{"formula": "FeB", "sg": "No. 187", "case": "under uniaxial strain of +1.5% in the [1-100] direction", "xc": "PBEsol+DMFT", "electronic specific-heat coefficient γ [mJ/(mol K²)]": 2.750, "measured": "unstrained FeB (Pnma): Sommerfeld coefficient 10.33 mJ/(mol K²)"}
{"formula": "Cu2MgSiS4", "sg": "Pmn21", "xc": "r2SCAN", "heat capacity at constant volume (50 K) [J/(mol K)]": 43.2, "heat capacity at constant volume (100 K) [J/(mol K)]": 92.8, "heat capacity at constant volume (200 K) [J/(mol K)]": 150.4, "heat capacity at constant volume (298 K) [J/(mol K)]": 173.6, "heat capacity at constant volume (600 K) [J/(mol K)]": 192.0, "heat capacity at constant volume (1000 K) [J/(mol K)]": 196.8}